According to r2SCAN, the (100) surface of WMo10 [C2/m] (4.8 Å film) has a γ_surf of 3.20 J m⁻². At the PBEsol level, the (110) surface of CaMg2Y3 [P4/mmm] (7.9 Å film) shows a γ_surf of 0.90 J m⁻².